Simulation summary

L12 ScPt3 in Pm-3m, +4.5% uniaxial strain along [001] / PET-MAD-S 1.6 (machine-learned potential) / lowest optical-branch frequency at the BZ center (negative for an imaginary mode): 104.0 1/cm
AgPdSn$_{2}$ in P$\bar{3}$m1 / r2SCAN meta-GGA / lowest optical-branch frequency at the BZ center (negative for an imaginary mode): 85.17 1/cm
Ag$_{2}$BC$_{2}$ in I4/mmm / DFT (PBEsol) / lowest optical-branch frequency at the BZ center (negative for an imaginary mode): 32.18 1/cm
HfNbC2 in R-3m / r2SCAN meta-GGA / lowest optical-branch frequency at the BZ center (negative for an imaginary mode): 143.4 1/cm
IrCu in P4/mmm / MACE-MPA-0 (machine-learned potential) / lowest optical-branch frequency at the BZ center (negative for an imaginary mode): 143.6 1/cm
Al4As3Sb in Amm2 / PBE+D3 / lowest optical-branch frequency at the BZ center (negative for an imaginary mode): 56.55 1/cm
NaInH$_{4}$ in R$\bar{3}$m / PET-MAD-S 1.6 (machine-learned potential) / lowest optical-branch frequency at the BZ center (negative for an imaginary mode): -177.3 1/cm
NbMoCo$_{6}$ in P$\bar{6}$m2 / MACE-MPA-0 (machine-learned potential) / lowest optical-branch frequency at the BZ center (negative for an imaginary mode): 123.7 1/cm
calcium cyanamide in R$\bar{3}$m, at 5 GPa / DFT (PBEsol) / lowest optical-branch frequency at the BZ center (negative for an imaginary mode): 271.9 1/cm
α-titanium / DFT (PBE) / lowest optical-branch frequency at the BZ center (negative for an imaginary mode): 129.9 1/cm
calcium metagermanate in R$\bar{3}$c / DFT (PBEsol) / lowest optical-branch frequency at the BZ center (negative for an imaginary mode): 50.44 1/cm
B2 CuZn, +2% biaxial strain in the (111) plane, other dimensions held / DFT (PBEsol) / lowest optical-branch frequency at the BZ center (negative for an imaginary mode): 185.4 1/cm
magnesium antimonide in P$\bar{3}$m1 / DFT (PBEsol) / lowest optical-branch frequency at the BZ center (negative for an imaginary mode): 74.66 1/cm
Sn$_{2}$CSi$_{5}$ in P$\bar{4}$2m / SevenNet-0 (machine-learned potential) / lowest optical-branch frequency at the BZ center (negative for an imaginary mode): 54.88 1/cm
TiW3Al2C2 in P3m1 / DFT (PBEsol) / lowest optical-branch frequency at the BZ center (negative for an imaginary mode): 65.09 1/cm / ρ$_{ph}$(300 K) in the ab plane: 21.23 uOhm cm / c-axis ρ$_{e}$-ph at 300 K: 158.5 uOhm cm / total EPC strength λ: 0.390 / average distance an electron travels between collisions at 300 K: 5.800 nm
ZrMoN in P3m1 / MACE-MPA-0 (machine-learned potential) / lowest optical-branch frequency at the BZ center (negative for an imaginary mode): 77.88 1/cm